| Compound | Symmetry | Functional | Result |
|---|---|---|---|
| B2 ruthenium aluminide | - | r2SCAN | share of sunlight that a flat surface absorbs 30 %; plasmonic quality −ε1/ε2 at 800 nm 6.68; reflectance at 800 nm 93 %; transmittance of daylight through a film 10 nm thick 67 % |
| Sc2PtAu | P4/mmm | r2SCAN | share of sunlight that a flat surface absorbs 37 %; plasmonic quality −ε1/ε2 at 633 nm 0.89; reflectance at 633 nm 57 %; transmittance of daylight through a film 10 nm thick 62 %; contrast of the reflectance between polarisations at 633 nm 2 points; ratio of the second-greatest to the greatest of the three principal plasma energies 1 |
| cubic BaPtSi | #198 | r2SCAN | share of sunlight that a flat surface absorbs 53 %; plasmonic quality −ε1/ε2 at 532 nm 0.00; reflectance at 532 nm 45 %; transmittance of daylight through a film 10 nm thick 29 %; contrast of the reflectance between polarisations at 532 nm 0 points |
| Y3Os8B6 | Fmmm | r2SCAN+rVV10 | share of sunlight that a flat surface absorbs 41 %; plasmonic quality −ε1/ε2 at 633 nm 0.28; reflectance at 633 nm 60 %; transmittance of daylight through a film 10 nm thick 29 %; contrast of the reflectance between polarisations at 633 nm 9 points; ratio of the second-greatest to the greatest of the three principal plasma energies 0.99 |
| cubic RbBiO3 | #221 | r2SCAN | share of sunlight that a flat surface absorbs 77 %; transmittance of daylight through a film 200 nm thick 5 % |
| tetragonal Nb4WRe2Ru | #139 | r2SCAN | share of sunlight that a flat surface absorbs 37 %; plasmonic quality −ε1/ε2 at 633 nm 0.00; reflectance at 633 nm 62 %; transmittance of daylight through a film 10 nm thick 12 %; contrast of the reflectance between polarisations at 633 nm 3 points; mean ε2 of the transitions between bands from 800 to 2500 nm 46.5 |
| tetragonal ThAsSe | #129 | r2SCAN | share of sunlight that a flat surface absorbs 53 %; plasmonic quality −ε1/ε2 at 633 nm 0.00; reflectance at 633 nm 27 % |
| tetragonal ordered AuGa0.5Al1.5 | #122 | r2SCAN | share of sunlight that a flat surface absorbs 30 %; plasmonic quality −ε1/ε2 at 633 nm 1.01; reflectance at 633 nm 59 %; transmittance of daylight through a film 10 nm thick 56 %; contrast of the reflectance between polarisations at 633 nm 2 points; ratio of the second-greatest to the greatest of the three principal plasma energies 0.96 |
| cubic LiPd2Al | #225 | r2SCAN | share of sunlight that a flat surface absorbs 26 %; plasmonic quality −ε1/ε2 at 633 nm 1.04; reflectance at 633 nm 67 %; transmittance of daylight through a film 10 nm thick 41 %; contrast of the reflectance between polarisations at 633 nm 0 points; ratio of the second-greatest to the greatest of the three principal plasma energies 1 |
| LuTe | P63/mmc | r2SCAN+rVV10 | share of sunlight that a flat surface absorbs 55 %; plasmonic quality −ε1/ε2 at 633 nm 0.28; reflectance at 633 nm 50 %; transmittance of daylight through a film 10 nm thick 53 %; contrast of the reflectance between polarisations at 633 nm 7 points |
| Ca3PtN | Cmcm | r2SCAN+rVV10 | share of sunlight that a flat surface absorbs 61 %; plasmonic quality −ε1/ε2 at 1550 nm 1.58; reflectance at 1550 nm 76 %; contrast of the reflectance between polarisations at 1550 nm 28 points |
| ScAu | Pm-3m | r2SCAN | share of sunlight that a flat surface absorbs 41 %; plasmonic quality −ε1/ε2 at 633 nm 0.53; reflectance at 633 nm 48 %; transmittance of daylight through a film 10 nm thick 61 %; contrast of the reflectance between polarisations at 633 nm 0 points; ratio of the second-greatest to the greatest of the three principal plasma energies 1 |
| CaPb | P4/mmm | r2SCAN | share of sunlight that a flat surface absorbs 33 %; plasmonic quality −ε1/ε2 at 532 nm 0.34; reflectance at 532 nm 60 %; transmittance of daylight through a film 10 nm thick 51 %; contrast of the reflectance between polarisations at 532 nm 22 points; ratio of the second-greatest to the greatest of the three principal plasma energies 1 |
| tetragonal zirconium silicon sulfide | #129 | r2SCAN | share of sunlight that a flat surface absorbs 54 %; plasmonic quality −ε1/ε2 at 633 nm 0.00; reflectance at 633 nm 44 % |
| hexagonal SrAlSi | #194 | r2SCAN | share of sunlight that a flat surface absorbs 58 %; plasmonic quality −ε1/ε2 at 300 nm 0.33; reflectance at 300 nm 52 %; transmittance of daylight through a film 10 nm thick 43 %; contrast of the reflectance between polarisations at 300 nm 27 points; ratio of the second-greatest to the greatest of the three principal plasma energies 1 |
| orthorhombic LiCaAl | #74 | r2SCAN | share of sunlight that a flat surface absorbs 32 %; plasmonic quality −ε1/ε2 at 300 nm 0.53; reflectance at 300 nm 47 %; transmittance of daylight through a film 10 nm thick 40 %; contrast of the reflectance between polarisations at 300 nm 12 points |
| tetragonal BaRu2Sb2 | #139 | r2SCAN | share of sunlight that a flat surface absorbs 53 %; plasmonic quality −ε1/ε2 at 633 nm 0.00; reflectance at 633 nm 47 %; transmittance of daylight through a film 10 nm thick 30 %; contrast of the reflectance between polarisations at 633 nm 6 points; ratio of the second-greatest to the greatest of the three principal plasma energies 0.84 |
| cubic CsRaSn4 | #216 | r2SCAN | share of sunlight that a flat surface absorbs 27 %; plasmonic quality −ε1/ε2 at 555 nm 1.00; reflectance at 555 nm 63 %; transmittance of daylight through a film 10 nm thick 47 %; contrast of the reflectance between polarisations at 555 nm 0 points; ratio of the second-greatest to the greatest of the three principal plasma energies 1 |
| tetragonal ScTi2PtN | #140 | r2SCAN+rVV10 | share of sunlight that a flat surface absorbs 47 %; plasmonic quality −ε1/ε2 at 633 nm 0.00; reflectance at 633 nm 58 % |
| orthorhombic Pd2B | #58 | r2SCAN | share of sunlight that a flat surface absorbs 46 %; plasmonic quality −ε1/ε2 at 633 nm 0.00; reflectance at 633 nm 39 %; transmittance of daylight through a film 10 nm thick 32 % |
| CaNi2P2 | I4/mmm | r2SCAN | share of sunlight that a flat surface absorbs 50 %; plasmonic quality −ε1/ε2 at 800 nm 0.00; reflectance at 800 nm 44 %; transmittance of daylight through a film 10 nm thick 40 %; contrast of the reflectance between polarisations at 800 nm 12 points |
| Y2ScSi2 | P4/mbm | r2SCAN | share of sunlight that a flat surface absorbs 52 %; plasmonic quality −ε1/ε2 at 633 nm 0.00; reflectance at 633 nm 46 %; contrast of the reflectance between polarisations at 633 nm 2 points; ratio of the second-greatest to the greatest of the three principal plasma energies 1 |
| tetragonal BaNi2P2 | #139 | r2SCAN | share of sunlight that a flat surface absorbs 47 %; plasmonic quality −ε1/ε2 at 633 nm 0.12; reflectance at 633 nm 38 %; transmittance of daylight through a film 10 nm thick 53 %; contrast of the reflectance between polarisations at 633 nm 13 points |
| rhombohedral LiCa2Al3 | #166 | r2SCAN | share of sunlight that a flat surface absorbs 34 %; plasmonic quality −ε1/ε2 at 250 nm 0.87; reflectance at 250 nm 57 %; transmittance of daylight through a film 10 nm thick 36 % |